KAuS (Cmcm) by r2SCAN+rVV10 shifted to the HSE06 gap -> direct absorption onset at α = 1 μm⁻¹ 3.46 eV, computed E_onset − E_g 0.47 eV, direct absorption onset at α = 10 μm⁻¹ 3.70 eV, coefficient of direct absorption for 589 nm light 0.00 per μm, ideal solar cell efficiency η (thickness L = 0.5 μm, direct absorption) 1.7 %
c-BN by r²SCAN -> net spin moment 0.00 μB per atom